Calculated properties

Crystal & Symmetry & System & Functional & Remark & Result \\
\hline
monoclinic Ba$_6$Bi$_2$NSe & P2$_1$/c, monoclinic & - & r²SCAN+rVV10 & - & total spin magnetization with SOC 0.90 μB per formula unit \\
wurtzite AlSb & - & aluminum antisite on the antimony site & r²SCAN+rVV10 with HSE06 band edges & further charges may be stable & emission linewidth at 300 K for hole capture by the -2 charge state 0.22 eV \\
Tb16AlP15 & Im-3m & - & PBEsol & - & mean atomic volume 22 Å3/atom \\
rhombohedral YInSe$_2$ & R3m, rhombohedral & - & r²SCAN+rVV10 & - & minimum Y–Se interatomic distance 2.85 Å; minimum In–Se interatomic distance 3.23 Å \\